Simulation summary

Se in place of Si at the interface of TiSi(001) on Si(111) (1.95×10¹⁴ per cm²) was studied in hybrid DFT (HSE06) (remark: the contact is strongly strained; a lone dopant may differ; an idealized interface; the same calculation in r2SCAN failed its lab check), where its energy relative to the main interface site (in place of Si, in the interior of Si) equals 1.80 eV, its energy relative to the main interface site (in place of Si, in the third atomic layer of Si) equals 1.43 eV, its energy relative to the main interface site (in place of Si, in the first atomic layer of TiSi) equals 0.00 eV and its energy relative to the main interface site (in place of Si, in the interior of TiSi) equals 1.04 eV.